Simulation summary

[r²SCAN+rVV10 shifted to the HSE06 gap] UH12C8O6 (P-1, triclinic): n(589 nm) at 55° from c = 1.69, n(589 nm) at 49° from c = 1.72, refractive index at 589 nm for light polarized at 34° to a = 1.75
[r²SCAN+rVV10 shifted to the HSE06 gap] Rb2Cr2US6 (C2/m): refractive index along c* at a wavelength of 589 nm = 2.23, refractive index n_b at 589 nm = 2.62, refractive index for 589 nm light polarised parallel to the a-axis = 2.73
[r²SCAN+rVV10 shifted to the HSE06 gap] K2PtTeS (Imm2, orthorhombic): refractive index for 589 nm light polarised parallel to the a-axis = 3.14, refractive index n_b at 589 nm = 2.12, index of refraction for c-polarized light (589 nm) = 2.68
[r²SCAN+rVV10 shifted to the HSE06 gap] TcO3F (P2_1/c, monoclinic): refractive index at 589 nm for light polarized at 38° to a = 2.10, refractive index n_b at 589 nm = 2.35, n(589 nm) at 42° from c = 2.50